Calculated properties

r2SCAN meta-GGA run on Pd₈Sb₂S (C2/m) finished: volume = 16 Å3/atom
PET-MAD-S 1.6 (machine-learned potential) run on Ga5B3As8 (R3m) finished: volume = 19 Å3/atom
r2SCAN+rVV10 run on cubic AgIn₅S₈ finished: volume = 23 Å3/atom
GGA-PBEsol run on Y₃Sc₂Ga₂N₇ (I4/mmm) finished: volume = 12 Å3/atom
GGA-PBEsol run on FeCo5Ga6 (Immm) finished: volume = 12 Å3/atom
HISS run on Cd₄PbS₅ (I4/mmm) finished: volume = 21 Å3/atom
PET-OMat-S (machine-learned potential) run on Au₄Al₃ (I4/mmm) finished: volume = 17 Å3/atom
GGA-PBEsol run on Mn₂SSe (I4₁/amd) (remark: not the ground state) finished: volume = 17 Å3/atom
HSE06 hybrid DFT run on Cs3BiTe3 (R3m) finished: volume = 51 Å3/atom
r2SCAN meta-GGA run on Hf₁₀Ge₇ (P3̄1m) finished: volume = 19 Å3/atom
r2SCAN meta-GGA run on BaCuSn₃ (Cmmm) finished: volume = 28 Å3/atom
MACE-MPA-0 (machine-learned potential) run on YTiZr₆ (P6̄m2) finished: volume = 23 Å3/atom